Computed values

Compound, Space group, System, Functional, Remark, Result, lab value
Fr2NaInF6, Fm-3m, -, PET-MAD-S 1.6 (machine-learned potential), without LO-TO splitting, ω_max(Γ) 415 1/cm, -
3R-WS2, R3m, "freestanding sheet, 3 layers", r2SCAN+D3(BJ), -, cleaving energy 0.48 J m-2, -
VRh2Zn, P4/mmm, -, r2SCAN meta-GGA, -, CIELAB lightness 82; CIE a* -1; b* 2; metric chroma C*_ab 2, -
TiN(110) covered by Fe(110), -, -, r2SCAN+rVV10, -, interfacial work of separation 3.73 J m-2; interfacial work of adhesion (bounded above by 2γ of the metal) 3.73 J m-2; wetting angle 71.7 deg; interfacial distance 1.96 Å, -
Y3BiSe6, Cmc21, -, r2SCAN+rVV10, -, energy above the convex hull 71 meV atom⁻¹; crystal binding energy relative to isolated atoms 4.86 eV atom⁻¹; mass density 5.81 g/cm^3; formation enthalpy with spin-orbit coupling -1.658 eV atom⁻¹, -
Nd2Sc13Hf15N30, C2/m, (001) face, r2SCAN meta-GGA, -, surface formation energy 2.31 J m-2, -
CaMgGe2O6, C2/c, -, GW (G0W0 from r2SCAN), -, calculated band gap 6.31 eV, -
Rh2O3(II)-type Al2O3, -, electron transport, r2SCAN + spin-orbit coupling, -, 900 K Seebeck coefficient when doped to 1e+18 carriers per cubic centimeter -513 μV/K; 900 K Seebeck coefficient when doped to 1e+19 carriers per cubic centimeter -317 μV/K; 900 K Seebeck coefficient when doped to 1e+20 carriers per cubic centimeter -139 μV/K, -
NaLiMo2O2Br2F8, P-1, (10-1) face, r2SCAN+rVV10, -, surface formation energy 0.22 J m-2, -
CsSbF4, Pbam, "interstitial H, in the growth that favours it most", r2SCAN with HSE06 band edges, -, formation energy for E_F in the middle of the band gap 1.47 eV, -
BaTiO3/SrZr0.25Ti0.75O3 on SrTiO3(001), -, -, a dielectric-dependent hybrid + spin-orbit coupling, this method failed a lab check: barrier for electrons, conduction band offset of SrZr0.25Ti0.75O3 with respect to BaTiO3 0.095 eV, -
V2CrMn4Ga, I4/mmm, "double counting: fixed, kelvin: 600", "PBEsol+DMFT at 600 K with a fixed double counting, paramagnetic", -, paramagnetic DMFT band gap 0.0 eV; DMFT mass enhancement 2.80; electronic specific heat coefficient γ per formula unit from dynamical mean-field theory 73.2 mJ/(mol K²); maximum persistent local magnetic moment along one axis in the paramagnetic state (DMFT) 1.50 Bohr magnetons; largest instantaneous local magnetic moment along one axis from DMFT 2.65 Bohr magnetons, -
Sr4BiPO, I4mm, "(110) surface, ending in half a plane of Sr over Sr2BiPO, from the bulk band edges", r2SCAN+rVV10, -, surface IP 2.47 eV, -
Hf2SnSSe5, P3m1, -2% biaxial strain in the (0001) plane, r2SCAN0, -, calculated band gap 1.75 eV, -
Ta3NbGe2C2, P3m1, -, r2SCAN meta-GGA, -, Ta 5d partial density of states at the Fermi level per eV per Ta atom 0.38; Nb 4d partial density of states at the Fermi level per eV per Nb atom 0.48; Ge 4s partial density of states at the Fermi level per eV per Ge atom 0.024; Ge 4p partial density of states at the Fermi level per eV per Ge atom 0.24; C 2p partial density of states at the Fermi level per eV per C atom 0.085, -
In3AlSb4, P-43m, -, r2SCAN+rVV10, -, average self-force constant of In 115 N/m; average self-force constant of Al 119 N/m; average self-force constant of Sb 135 N/m, -
Mg2SnGeP4, I-4, -, r2SCAN meta-GGA, -, Mg rms vibrational amplitude per axis at 0 K 6.0 pm; Mg rms vibrational amplitude per axis at 300 K 10.8 pm; P rms vibrational amplitude per axis at 0 K 5.1 pm; P rms vibrational amplitude per axis at 300 K 9.4 pm; Ge rms vibrational amplitude per axis at 0 K 4.1 pm; Ge rms vibrational amplitude per axis at 300 K 8.7 pm, -
Cs2SrMg2S4, C2/m, -, DFT (PBEsol), -, min. optical phonon freq. at Γ (imag. as negative) 39.06 1/cm; mean electronic dielectric constant ε_∞ 4.070; directionally averaged long-wavelength refractive index 2.017, -
half-Heusler TiPdSn, -, positive charge carriers (holes), r2SCAN + spin-orbit coupling, "The undoped crystal's own electrons and holes change the coefficient by 10 μV/K or more up to 10¹⁹ per cm³ at 600 K and up to 10²⁰ at 900 K, and the second set's often at heavier doping and lower temperature too. Those values, of which some even have their sign reversed, hang on the gap, and on giving electrons and holes the same relaxation time. HSE06 gives these bands a gap of 0.71 eV", 300 K Seebeck coefficient when doped to 1e+18 carriers per cubic centimeter 636 μV/K; 300 K Seebeck coefficient when doped to 1e+19 carriers per cubic centimeter 438 μV/K; 300 K Seebeck coefficient when doped to 1e+20 carriers per cubic centimeter 246 μV/K; 300 K Seebeck coefficient when doped to 1e+21 carriers per cubic centimeter 93 μV/K, -
V2AlC MAX phase, P63/mmc, "Cu_{V}, 1 in 16", r2SCAN+rVV10, -, density of states within about 0.4 eV of the Fermi energy 0.524 states/eV per atom, -
ZrTiTaNb, F-43m, -, r2SCAN meta-GGA, -, Ti–Ta nearest-neighbor distance 2.92 Å; Zr–Nb nearest-neighbor distance 2.92 Å; Zr–Ti nearest-neighbor distance 2.92 Å, -
LaSi, Cmcm, -, r2SCAN meta-GGA, -, elastic constant C11 119 GPa; elastic constant C12 37.2 GPa; elastic constant C13 53.7 GPa; elastic constant C22 88.9 GPa; elastic constant C23 40.3 GPa; elastic constant C33 139 GPa, -
Ag2CuPS4, I-4, -, r2SCAN meta-GGA, -, average self-force constant of Ag 43 N/m; average self-force constant of Cu 63 N/m; average self-force constant of P 303 N/m; average self-force constant of S 150 N/m, -
Cs3SnPS7, P-1, -, r2SCAN+rVV10, -, splitting of the top two valence bands 0.01 eV, -
CsYCdSe3, Cmcm, holes, HSE06 + spin-orbit coupling, -, 300 K Seebeck coefficient when doped to 1e+18 carriers per cubic centimeter 485 μV/K; 300 K Seebeck coefficient when doped to 1e+19 carriers per cubic centimeter 293 μV/K; 300 K Seebeck coefficient when doped to 1e+20 carriers per cubic centimeter 137 μV/K; 300 K Seebeck coefficient when doped to 1e+21 carriers per cubic centimeter 34 μV/K, -
Ga2TeSe4, I4/m, v_{Se}, r2SCAN+rVV10 with HSE06 band edges, -, no-phonon line energy for electron trapping by the defect in charge state 0 1.63 eV; reorganization energy for electron capture by the q = 0 defect 1.23 eV, -
"cubic LaNi2(100) grown on cubic Si(100), coincidence cell 2", -, -, r2SCAN+rVV10, this method failed a lab check: work of separation, interfacial work of separation 3.36 J m-2, -
Ir2CrAl, P4/mmm, -, r2SCAN meta-GGA, -, CIELAB lightness 78; CIE a* 4; b* -4; metric chroma C*_ab 5, -
ZnGa3HfN5, R3m, temperature: 300, Boltzmann equation in r2SCAN+rVV10, -, "isotropically averaged lattice contribution to the thermal conductivity at 300 K (vdW-corrected r2SCAN) 23.7 W/m-K; lowest directional κ_L at 300 K (r2SCAN, phonon BTE) 11.33 W/m-K; κ_L,max/κ_L,min at 300 K (r2SCAN, BTE) 2.63; ⟨Γ/ω⟩ (phonon BTE, r2SCAN, 300 K) 1.24 %; off-diagonal share of the lattice thermal conductivity at 300 K from r2SCAN Boltzmann transport 0.69 %", -
cinnabar (HgS), P3221, -, r2SCAN+D4, -, calculated band gap 1.78 eV, "band gap 2.0 eV (α (cinnabar, hexagonal))"
Ca3ScAl8, P3m1, -, r2SCAN meta-GGA, -, calculated band gap 0.00 eV, -
Nd4Ni3O8, I4/mmm, -, r2SCAN+U, -, DOS effective mass m_d* of the conduction band 2.3 m₀; effective density of states for electrons at T = 300 K 8.5e+19 cm^-3; spacing of the two lowest conduction bands in the spin channel of the CBM 0.01 eV; hole eff. mass 8.9 m₀; density-of-states mass m_d* for holes 7.6 m₀; effective density of states at the valence band edge at 300 K 5.2e+20 cm^-3, -